Computed values

K₆AuH₂F₃ (space group C2/m) by DFT (r2SCAN) -> ΔE_hull 70 meV/atom, atomization energy per atom 2.87 eV/atom, density ρ 2.95 g/cm³, formation enthalpy with spin-orbit coupling -1.536 eV/atom